Simulation summary

r²SCAN run on neptunium silver antimonide NpAgSb₂ (P4/nmm, no. 129) finished: mean atoms-in-molecules (AIM) charge on Np = 1.45 e, mean atoms-in-molecules (AIM) charge on Ag = -0.15 e, mean atoms-in-molecules (AIM) charge on Sb = -0.65 e